With MACE-MPA-0 (machine-learned potential), we obtain for Sc4GeSe2Te (P2/m) a conventional cell volume (Z = 1) of 176.0 Å³ and a volume per atom of 22.00 Å³.